DFT results

Ge (germanium), substitutional P paired with substitutional S (P_Ge–S_Ge) by HSE06 → binding energy (positive if they attract) (Fermi level at the valence band's top) 0.28 eV, binding energy (positive if they attract) (Fermi level at mid-gap) 0.94 eV, binding energy (positive if they attract) (Fermi level at the conduction band's bottom) 1.02 eV, binding energy (positive if they attract) (between neutral defects) 1.02 eV
VNi6Ir2 (space group C2/m) by r2SCAN with spin–orbit coupling → orbital moments (spins along [201], V) -0.008 μB
Zn3Mg3Se2Te4 (space group #8) by r2SCAN → calculated smallest direct gap 1.929 eV
Y2In (space group #62) by r2SCAN → nearest neighbours (Y–In) 3.19 Å
Ge2AsP (space group #38), (3,3) superlattice by HSE06 → calculated band gap 0.00 eV
CaY4Ag5 (space group P4/mmm), (100) surface, ending in CaY4 over 5 Ag by r2SCAN → work function 3.29 eV
BiZn2VO6 (space group #2), Tb dopant on a Bi site (Tb_Bi) by r2SCAN with HSE06 band edges → zero phonon line (electron capture at charge +1) 3.21 eV, relaxation energy (electron capture at charge +1) 0.83 eV, mean phonon energy (electron capture at charge +1) 44 meV, lower bound on the Huang Rhys factor (electron capture at charge +1) 18.9, classical barrier to nonradiative capture (electron capture at charge +1) 1.71 eV, emission peak if radiative (electron capture at charge +1) 2.38 eV
Be2Zn2TeSe3 (space group Pm), -1% biaxial strain in the (100) plane by PET-MAD-S 1.6 (machine-learned potential) → energy relative to the unstrained cell 1.886 meV/atom, mean in-plane stress, positive in tension -1.447 GPa
TbCuB5O10 (space group #72), at T = 600 K by r2SCAN → median speed (heat carriers along the worst direction) 2.3 km/s, median lifetime (heat carriers along the worst direction) 2.6 ps
Co4IrPd4 (space group #194) by r2SCAN → bulk modulus 204 GPa
NbSe2Br2 (space group #2) by r2SCAN+rVV10 → hole density of states mass 3.7 m_e, effective density of valence states at 300 K 1.8e+20 per cm³, distance to the next valence band 0.78 eV
Sr2SeH2 (space group I4/mmm) by PET-OMAD-S (machine-learned potential) → lowest optical phonon at the zone centre (negative if imaginary) 86.80 cm⁻¹
Cs2TiF7 (space group #15) by r2SCAN → net moment 0.10 μB per atom
Hf2V3Fe (space group #194) by r2SCAN → states at the Fermi level per eV per atom of its element (Hf 5d) 0.48, states at the Fermi level per eV per atom of its element (V 3d) 0.90, states at the Fermi level per eV per atom of its element (Fe 3d) 0.26
Ta14AuS2 (space group #148) by r2SCAN → permittivity at 633 nm (ε1) 2.6, permittivity at 633 nm (ε2) 28
TiRhAs (space group P-62m) by r2SCAN → unscreened plasma energy of free electrons 1.66 eV, least unscreened plasma energy over polarisations 1.55 eV, lowest plasmon 21.07 eV, sunlight absorbed by an opaque piece 45 %, daylight through a 10 nm film 22 %, width of hyperbolic range 0.00 eV
ZnTiN2 (space group Pna21), (010) surface, ending in ZnTiN2 over ZnTiN2, pattern: 2 of 2 that end so, from the bulk band edges by r2SCAN → surface ionization energy 4.79 eV
ZrVSn (space group I4/mmm) by PBEsol → lowest optical phonon at the zone centre (negative if imaginary) 94.52 cm⁻¹
Li3Ag2F4 (space group #164) by r2SCAN → volume 10.2 Å³ per atom
YGaIrO6 (space group #163), at T = 300 K by r2SCAN → median free path (heat carriers) 41 nm, median speed (heat carriers) 2.8 km/s, median lifetime (heat carriers) 13 ps
CuCdAlTe3 (space group #8) by r2SCAN → volume 29.8 Å³ per atom
BiRhF6 (space group #148) by r2SCAN shifted to the HSE06 gap → refractive index at long wavelengths 1.75, electronic permittivity 3.06, refractive index at 589 nm 1.78, birefringence at long wavelengths 0.035, birefringence at 589 nm 0.040, Abbe number 29
tetragonal Ba4Sb2O(001) on anosovite-type Ta3N5(110) by r2SCAN+rVV10 → work of separation 1.24 J/m², shortest distance across 2.73 Å, interface dipole -0.913 eV
alpha-sodium thiophosphate, p-type carriers by HSE06 with spin–orbit coupling → highest power factor over relaxation time (300 K) 13 ×10¹⁰ W/(m K² s), highest power factor over relaxation time (600 K) 35 ×10¹⁰ W/(m K² s), highest power factor over relaxation time (900 K) 48 ×10¹⁰ W/(m K² s)
UMn2Al10 (space group #63) by r2SCAN → states at the Fermi level 0.48 per eV per atom
NaLiGa2Se4 (space group #82) by r2SCAN+rVV10 shifted to the HSE06 gap → onset of direct absorption at 1 per μm 3.17 eV, calculated onset above band gap 0.10 eV, onset of direct absorption at 10 per μm 3.81 eV, direct absorption at 589 nm 0.00 per μm, efficiency of an ideal solar cell 0.5 μm thick by direct absorption 3.0 %
BaIn2Te2S2 (space group #66), at T = 300 K by r2SCAN+rVV10 → median free path (heat carriers) 23 nm, median speed (heat carriers) 1.6 km/s, median lifetime (heat carriers) 14 ps
Sr5InGa5 (space group P-6m2) by r2SCAN → colour CIELAB (L*) 79, colour CIELAB (a*) -2, colour CIELAB (b*) 3, colour CIELAB (C*) 3
Ca3Mn2O7(011) surface (space group #36) by HSE06, as a correction to r2SCAN+U+rVV10 (remark: from the mean of two unlike faces) → surface ionisation energy by HSE06 6.08 eV, surface electron affinity by HSE06 3.37 eV
SrMnSi (space group P4/nmm) by HSE06 → calculated band gap 0.00 eV
a-ZrO2 with a Zr3Y overlayer by r2SCAN with HSE06 band edges (remark: a learned potential made the glass; doubtful) → hole barrier 4.25 eV
ScAlTeO6 (space group P-31c), Te vacancy by DD-RSH-CAM (remark: further charges may be stable) → transition level above valence band (-2/-4) 4.36 eV, transition level below conduction band (-2/-4) 2.79 eV, transition level above valence band (-4/-5) 4.74 eV, transition level below conduction band (-4/-5) 2.41 eV, transition level above valence band (-5/-6) 5.11 eV, transition level below conduction band (-5/-6) 2.04 eV